Calculated properties

We ran DFT-PBEsol on HfZrZn2 (Fm-3m, No. 225) and found that its conventional cell volume (16 atoms) is 280.9 Å³.
When In3AlNSb3 (Pmm2, No. 25) is calculated with PBE+D3(BJ), the conventional cell volume is 224.0 Å³ and the number of atoms in the cell is 8.